compound & space group & case & theory & remark & result \\
\hline
NiInSn & F-43m, No. 216 & - & r2SCAN & metallic, and in good metals electrons carry most of the heat & electronic thermal conductivity by Wiedemann Franz at 300 K 120 W/(m K); bulk over shear modulus 2.09; longitudinal sound speed 4.37 km/s; transverse sound speed 2.36 km/s; mean sound speed 2.63 km/s; Debye temperature 291 K; minimum lattice thermal conductivity 0.70 W/(m K) \\
AlBNP & P3m1 & at 15 GPa & r2SCAN & - & change in volume -7.074 % \\